Computed values

Task: estimate the r2SCAN result for ScGa$_{3}$S$_{6}$ in P3$_{1}$.
Answer: modulus of elasticity in shear 20 GPa and elastic modulus 50 GPa

Task: estimate the r²SCAN+rVV10 result for RbTlMnSe$_{2}$ in C2/m.
Answer: m$_{h}$ at 5° to [001] 1.6 m₀, hole effective mass along b 2.9 m₀ and effective mass of holes at 5° to the bc-plane normal 14 m₀

Q: What does r2SCAN give for Zr$_{2}$TaRu$_{3}$ in Cmmm?
A: The spectral reflectance R(λ) at 450 nm is 51 %, the spectral reflectance R(λ) at 550 nm is 51 %, the spectral reflectance R(λ) at 633 nm is 51 % and the spectral reflectance R(λ) at 650 nm is 51 %.

Task: estimate the PBEsol result for a (001) slab of CaPdAs$_{2}$ in Cmcm (d$_{slab}$ = 6.9 Å).
Answer: surface energy σ 0.7 J/m2

Q: What does r2SCAN give for AgZnGa2 in C2/c?
A: The electronic density of states at the Fermi level N(E$_{F}$) is 0.26 per eV per atom.

Task: estimate the SevenNet-l3i5 (machine-learned potential) result for Ti2CoAl2 in I4mm (remark: doubtful: it relaxed to a cell whose proportions differ from the given one's by over 8%).
Answer: atomic volume 15 Å^3/atom

Q: What does r²SCAN+D3(BJ) give for Hf$_{3}$VC$_{3}$N in R3m?
A: The electronic density of states near the Fermi level (within about 0.2 eV) is 0.197 states/eV per atom.

Q: What does HSE06+SOC give for holes in Bi4GeSe7 in P-3m1?
A: The Seebeck coefficient α for a doping density of 1e+19/cm³ at 600 K is 302 μV K⁻¹, the Seebeck coefficient α for a doping density of 1e+20/cm³ at 600 K is 198 μV K⁻¹ and the Seebeck coefficient α for a doping density of 1e+21/cm³ at 600 K is 80 μV K⁻¹.

Q: What does r2SCAN give for TeSe3O12 in P2?
A: The shortest Se nearest-neighbour distance is 1.767 Å and the maximum distance from Se to its first-shell neighbors is 1.876 Å.

Q: What does r²SCAN+rVV10 give for C$_{16}$H$_{12}$B$_{2}$Mn$_{2}$O$_{6}$ in P2$_{1}$/c?
A: The atomic volume is 11 Å^3/atom.

Q: What does r²SCAN+rVV10 give for La8Ir3AsTe4 in R-3m?
A: The calculated bandgap is 0.0 eV.

Q: What does HSE06 give for Tl$_{2}$MgNiF$_{6}$ in Fm$\bar{3}$m?
A: The size of the largest magnetic moment inside any nickel atomic sphere is 1.78 μB.

Task: estimate the r2SCAN result for Hf$_{4}$MnCu in P4/mmm.
Answer: interband part of Im ε(ω) at a photon energy of 0.5 eV 75, interband part of Im ε(ω) at a photon energy of 0.75 eV 52, interband part of Im ε(ω) at a photon energy of 1 eV 40, interband part of Im ε(ω) at a photon energy of 1.25 eV 31, interband part of Im ε(ω) at a photon energy of 1.5 eV 25 and interband part of Im ε(ω) at a photon energy of 2 eV 19

Q: What does r²SCAN+rVV10 and r²SCAN give for Sr$_{2}$ZnAsP in Cmc2$_{1}$ (remark: signs depend on the cell's orientation)?
A: The piezoelectric charge coefficient d15 is -1.5 pC/N, the piezoelectric charge coefficient d24 is -22.2 pC/N, the piezoelectric charge coefficient d31 is 0.7 pC/N, the piezoelectric charge coefficient d32 is -22.5 pC/N and the piezoelectric charge coefficient d33 is 22.4 pC/N.

Task: estimate the AM05+U result for ScAu$_{5}$ in F$\bar{4}$3m.
Answer: electronic density of states near the Fermi level (within about 0.2 eV) 0.558 states/eV per atom

Q: What does LDA give for TaS$_{2}$ (tantalum(IV) sulfide) in R$\bar{3}$m (external pressure of 6 GPa)?
A: The electronic density of states near the Fermi level (within about 0.2 eV) is 0.439 states/eV per atom and the average band velocity magnitude at E$_{F}$ is 5.945 10⁵ m/s.